Simulation summary

When CaZrF₆ (C2/m) is calculated with mBEEF, the unit-cell volume (Z = 2) is 315.7 Å³ and the volume per atom is 19.73 Å³.

When WRuCo₄ (F4̄3m) is calculated with PET-OMat-S (machine-learned potential), the unit-cell volume (24 atoms) is 285.5 Å³.

We ran HSE06 hybrid DFT on calcite-type CrBO₃ and found that its unit-cell volume (hexagonal axes, 30 atoms) is 258.3 Å³.

When PtAg₃ (Pm3̄m) is calculated with GGA-PBEsol, the unit-cell volume is 64.36 Å³, the number of atoms in the cell is 4 and the volume per atom is 16.09 Å³.

We ran PET-OMAD-S (machine-learned potential) on ZrTiSi₄ (C2/m) and found that its unit-cell volume is 180.9 Å³ and its number of formula units Z is 2.

We ran WC on RbKLiBi (P2₁/m) and found that its unit-cell volume is 307.4 Å³ and its number of formula units Z is 2.

We ran r²SCAN+D3(BJ)-ATM on ZrSi₃O₈ (P2/m) and found that its unit-cell volume (Z = 1) is 107.2 Å³.

When Zn₂PbO₄ (Fd3̄m) is calculated with r²SCAN+rVV10, the unit-cell volume is 674.1 Å³, the number of formula units Z is 8 and the volume per atom is 12.04 Å³.

We ran BEEF-vdW on Sb₂Se₃ (C2/m) and found that its unit-cell volume is 299.3 Å³ and its number of formula units Z is 2.

We ran GGA-PBE on ordered Zr₀.₅Ti₀.₅Mn₂ (P3̄m1) and found that its unit-cell volume (12 atoms) is 162.1 Å³ and its volume per atom is 13.51 Å³.

We ran r2SCAN meta-GGA on Ga₂Si₂O₇ (C2/c) and found that its unit-cell volume (Z = 4) is 485.3 Å³.

We ran r²SCAN+U on V₂As₂O₇ (I4₁md) and found that its unit-cell volume is 649.0 Å³, its number of atoms in the cell is 44 and its volume per atom is 14.75 Å³.

When VRh (Cmcm) is calculated with r2SCAN meta-GGA, the unit-cell volume (Z = 8) is 215.1 Å³.

When Mg₂Si (Fm3̄m) is calculated with N12, the unit-cell volume (Z = 4) is 238.4 Å³.

We ran r²SCAN+U on Li₂NiSnO₄ (P2/m) and found that its unit-cell volume is 78.00 Å³, its number of atoms in the cell is 8 and its volume per atom is 9.750 Å³.

We ran MACE-MPA-0 (machine-learned potential) on AgAlSeSO₈ (Cm) and found that its unit-cell volume (Z = 2) is 337.1 Å³.

We ran r2SCAN meta-GGA on Ti₁₂ZnSn₃ (Pmmm) and found that its unit-cell volume (16 atoms) is 281.8 Å³.

When Mg₂B (P3̄m1) is calculated with GGA-PBEsol, the unit-cell volume is 94.42 Å³, the number of atoms in the cell is 6 and the volume per atom is 15.74 Å³.

We ran r2SCAN meta-GGA on Sc₄FeCu (P4/mmm) and found that its unit-cell volume is 119.1 Å³, its number of atoms in the cell is 6 and its volume per atom is 19.85 Å³.

We ran GGA-PBE on Fe₂CuBe₃ (P6₃/mmc) and found that its unit-cell volume is 113.5 Å³, its number of atoms in the cell is 12 and its volume per atom is 9.460 Å³.

When RuV2O5 (P1) is calculated with r²SCAN+U, the unit-cell volume is 166.6 Å³, the number of formula units Z is 2 and the volume per atom is 10.41 Å³.

When HfCrSi₂C₄ (P3m1) is calculated with GGA-PBEsol, the unit-cell volume (Z = 1) is 93.74 Å³.

When La₃In₂Al (P3̄m1) is calculated with HSE06 hybrid DFT, the unit-cell volume (Z = 1) is 178.9 Å³.

When S (Pm3̄m) is calculated with rSCAN, the unit-cell volume is 16.94 Å³ and the number of atoms in the cell is 1.